Calculated properties

Task: estimate the r2SCAN+rVV10 result for Cs₃Au₃Sb₂ in R-3m.
Answer: V/N 36 Å³ per atom

Q: What does optB88-vdW give for Cs₂PtI₆ in Fm-3m?
A: The isotropic Poisson ratio (VRH) is 0.282, the longitudinal sound velocity v_l (polycrystalline) is 2.097 km/s, the S-wave velocity of the polycrystalline material is 1.156 km/s and the Debye temperature from elastic constants is 110.2 K.

Task: estimate the PBEsol, with the gap widened to HSE06's result for CdGeO3 ilmenite in R-3 (carriers: electrons).
Answer: ε_∞ (scissor-corrected to the HSE06 gap) 4.1 and static dielectric constant with the band gap corrected to the HSE06 value 13.4

Q: What does r2SCAN give for Ba₃SrTa₂O₉ in P6₃/mmc?
A: The calculated E_g (direct) is 4.47 eV.